formula, symmetry, case, functional, electronic heat capacity coefficient γ [mJ/(mol K²)]
Pd3TeSe5, "R3, #146", -, PBEsol+DMFT, 9.765
CoNi2Ga, P4/mmm, -, PBEsol+DMFT, 44.92
SrCu3O4, "Cmmm, #65", -1% uniaxial strain parallel to [010], PBEsol+DMFT, 25.448
Y2Ni2Te, P-6m2, -, PBEsol+DMFT, 16.410